Calculated properties

Compound	Space group	Method	Result
Al5N4Sb	No. 119	PET-OMat-S (machine-learned potential)	unit cell volume (20 atoms) 273.9 Å³; volume per atom 13.69 Å³
TiAgAl2	No. 187	LDA	unit cell volume (Z = 1) 62.47 Å³; volume per atom 15.62 Å³
Hg2SnSe4	No. 19	r²SCAN+rVV10	cell volume (Z = 4) 799.1 Å³
CsRb3Pt2H4	Amm2	PET-MAD-S 1.6 (machine-learned potential)	volume of the unit cell 471.8 Å³; number of formula units Z 2
2H-GaSb	-	r²SCAN	unit cell volume 115.2 Å³; number of atoms in the cell 4
AgAuBr2Cl2	No. 2	SevenNet-0+D3(BJ) (machine-learned potential)	cell volume V 309.2 Å³; number of atoms in the cell 12
MnIrSi	No. 62	PBE	unit-cell volume 169.6 Å³; number of formula units Z 4; volume per atom 14.13 Å³
Hg5SeTe4	No. 119	r²SCAN	volume of the unit cell 687.1 Å³; number of formula units Z 2
BN	F-43m	MACE-MPA-0+D3(BJ) (machine-learned potential)	unit cell volume (8 atoms) 47.24 Å³
Ti3PdZn4	No. 123	r²SCAN	unit cell volume (Z = 1) 120.3 Å³
Ti2Rh6B	Fm-3m	r²SCAN	unit cell volume (Z = 4) 481.0 Å³
SiTe	No. 5	rVV10	conventional cell volume (Z = 4) 249.7 Å³